PbSnS2 (P21/m), temperature: 600, bands: hse06, carriers: electrons, doping: 19 by r2SCAN's bands fitted to HSE06's (without spin-orbit coupling) → E_g (HSE06) of the input bands 1.21 eV